DFT results

When NbMnGe (P-62m) is calculated with DFT (PBEsol), the net spin moment is 0.13 Bohr magnetons per atom.